Simulation summary

compound & symmetry & theory & remark & result \\
\hline
NbReS$_3$Se & #156 & SCAN+rVV10 & doubtful: the cell isn't fully relaxed & volume of the unit cell 114.1 Å³; number of atoms in the cell 6 \\
KN$_3$ & #123 & LDA & - & volume of the unit cell (Z = 1) 62.29 Å³; volume per atom 15.57 Å³ \\